Formula & Symmetry & Method & ⟨d⟩ from the Y site to its 5 NNs [Å] \\
\hline
Y$_2$ZnPtO$_6$ & C2/m & HSE06 & 2.270 \\